* rhombohedral Cr2TaNbC4 (R-3m, No. 166), R-3m order with 40% unlike pairs: PBEsol+DMFT largest lasting moment of a d shell in the paramagnet 1.382 μB, largest instantaneous moment of a d shell 2.289 μB, mass enhancement of the quasiparticles 3.074
* tetragonal MnFeGe2 (P4/mmm, No. 123), P4/mmm order with 67% unlike pairs: PBEsol+DMFT largest lasting moment of a d shell in the paramagnet 0.662 μB, largest instantaneous moment of a d shell 2.007 μB, mass enhancement of the quasiparticles 1.610
* tetragonal MnZnCu2Te4 (P-42m, No. 111): PBEsol+DMFT (remark: not the ground state) largest lasting moment of a d shell in the paramagnet 3.781 μB, largest instantaneous moment of a d shell 3.906 μB
* orthorhombic Lu2Mn3NiSi4 (C222, No. 21): PBEsol+DMFT largest lasting moment of a d shell in the paramagnet 1.716 μB, largest instantaneous moment of a d shell 2.459 μB
* orthorhombic Li2NbO3 (Immm, No. 71): PBEsol+DMFT largest lasting moment of a d shell in the paramagnet 0.121 μB, largest instantaneous moment of a d shell 1.450 μB, mass enhancement of the quasiparticles 1.143
* monoclinic Ba2Mn2Ni2SbAs3 (C2, No. 5): PBEsol+DMFT largest lasting moment of a d shell in the paramagnet 2.832 μB, largest instantaneous moment of a d shell 3.190 μB
* orthorhombic Fe7Co (Fmmm, No. 69): PBEsol+DMFT largest lasting moment of a d shell in the paramagnet 0.758 μB, largest instantaneous moment of a d shell 1.968 μB, mass enhancement of the quasiparticles 2.005
* BeHgMnSe3 (Imm2), on the lattice of BeHgCdSe3: PBEsol+DMFT largest lasting moment of a d shell in the paramagnet 4.821 μB, largest instantaneous moment of a d shell 4.840 μB
* CrAl (P4/nmm): PBEsol+DMFT largest lasting moment of a d shell in the paramagnet 0.204 μB, largest instantaneous moment of a d shell 1.947 μB, mass enhancement of the quasiparticles 1.273
* orthorhombic Fe2Ni (Immm, No. 71): PBEsol+DMFT largest lasting moment of a d shell in the paramagnet 1.605 μB, largest instantaneous moment of a d shell 2.307 μB, mass enhancement of the quasiparticles 3.392
* rhombohedral Cr3N2 (R-3c, No. 167): PBEsol+DMFT largest lasting moment of a d shell in the paramagnet 0.398 μB, largest instantaneous moment of a d shell 2.002 μB
* Ti6In2O (P-3m1), (10-10) surface, 5.1 Å film: PBEsol+DMFT largest lasting moment of a d shell in the paramagnet 0.546 μB, largest instantaneous moment of a d shell 1.729 μB, mass enhancement of the quasiparticles 1.528
* tetragonal Ba2RuNbO6 (P4/mmm, No. 123), P4/mmm order with 67% unlike pairs: PBEsol+DMFT largest lasting moment of a d shell in the paramagnet 0.532 μB, largest instantaneous moment of a d shell 1.380 μB, mass enhancement of the quasiparticles 1.869
* Ni3In (Pm-3m): PBEsol+DMFT largest lasting moment of a d shell in the paramagnet 0.199 μB, largest instantaneous moment of a d shell 1.000 μB, mass enhancement of the quasiparticles 1.903
* HfTi2Te6 (P-31m), P-31m order with 67% unlike pairs: PBEsol+DMFT largest lasting moment of a d shell in the paramagnet 0.118 μB, largest instantaneous moment of a d shell 1.534 μB, mass enhancement of the quasiparticles 1.125
* trigonal TiNbIr2SiGe (P3m1, No. 156), 1 + 1 superlattice: PBEsol+DMFT largest lasting moment of a d shell in the paramagnet 0.121 μB, largest instantaneous moment of a d shell 1.730 μB, mass enhancement of the quasiparticles 1.090
* tetragonal BaV2SnO6 (P4/mmm, No. 123): PBEsol+DMFT largest lasting moment of a d shell in the paramagnet 0.447 μB, largest instantaneous moment of a d shell 1.594 μB, mass enhancement of the quasiparticles 1.673
* NaLiBa2Nb4O12 (I4/mmm), at 9 GPa: PBEsol+DMFT largest lasting moment of a d shell in the paramagnet 0.116 μB, largest instantaneous moment of a d shell 1.417 μB, mass enhancement of the quasiparticles 1.144
* tetragonal TaNi2Ag (P4/mmm, No. 123): PBEsol+DMFT largest lasting moment of a d shell in the paramagnet 0.101 μB, largest instantaneous moment of a d shell 1.045 μB, mass enhancement of the quasiparticles 1.220
* tetragonal Ni5Ag2Sb (I4/mmm, No. 139): PBEsol+DMFT largest lasting moment of a d shell in the paramagnet 0.211 μB, largest instantaneous moment of a d shell 1.000 μB, mass enhancement of the quasiparticles 1.667
* tetragonal CoV (P4/mmm, No. 123): PBEsol+DMFT largest lasting moment of a d shell in the paramagnet 0.278 μB, largest instantaneous moment of a d shell 1.886 μB, mass enhancement of the quasiparticles 1.391
* monoclinic MnRuSi2 (P21, No. 4): PBEsol+DMFT largest lasting moment of a d shell in the paramagnet 0.749 μB, largest instantaneous moment of a d shell 1.988 μB, mass enhancement of the quasiparticles 1.695
* VP (I41md): PBEsol+DMFT largest lasting moment of a d shell in the paramagnet 0.082 μB, largest instantaneous moment of a d shell 1.833 μB, mass enhancement of the quasiparticles 1.198
* orthorhombic ordered W0.75Mo0.25 (Ama2, No. 40): PBEsol+DMFT largest lasting moment of a d shell in the paramagnet 0.050 μB, largest instantaneous moment of a d shell 1.731 μB, mass enhancement of the quasiparticles 1.029
* CoCu6Al3 (P3m1), Li substituting for Cu (site 5 of 6), 16.7% Li: PBEsol+DMFT largest lasting moment of a d shell in the paramagnet 0.500 μB, largest instantaneous moment of a d shell 1.470 μB
* monoclinic NbSnS4 (P2/m, No. 10), on the lattice of NbPtS4: PBEsol+DMFT largest lasting moment of a d shell in the paramagnet 0.251 μB, largest instantaneous moment of a d shell 1.673 μB, mass enhancement of the quasiparticles 1.159
* MnAsS4, point defect Si_As in a sheet, 1 in 6: PBEsol+DMFT largest lasting moment of a d shell in the paramagnet 2.591 μB, largest instantaneous moment of a d shell 2.934 μB
* B2 rhodium aluminide (Pm-3m, No. 221), -1% biaxial strain in the (111) plane: PBEsol+DMFT largest lasting moment of a d shell in the paramagnet 0.047 μB, largest instantaneous moment of a d shell 1.117 μB, mass enhancement of the quasiparticles 1.069
* cubic ScRhTe (F-43m, No. 216): PBEsol+DMFT largest lasting moment of a d shell in the paramagnet 0.000 μB, largest instantaneous moment of a d shell 1.103 μB
* CrB-type vanadium monoboride (Cmcm, No. 63), -1.5% uniaxial strain along [100]: PBEsol+DMFT largest lasting moment of a d shell in the paramagnet 0.070 μB, largest instantaneous moment of a d shell 1.761 μB, mass enhancement of the quasiparticles 1.174
* hexagonal HfV6P4 (P-6m2, No. 187): PBEsol+DMFT largest lasting moment of a d shell in the paramagnet 0.306 μB, largest instantaneous moment of a d shell 1.858 μB
* CuPN2 (I-42d), Ru substituting for Cu, 25% Ru: PBEsol+DMFT largest lasting moment of a d shell in the paramagnet 0.828 μB, largest instantaneous moment of a d shell 1.296 μB